Simulation summary

Within DFT (LDA), MnNiAg2 (P4/mmm) is found to have a unit cell volume of 55.65 Å³ and a number of formula units Z of 1.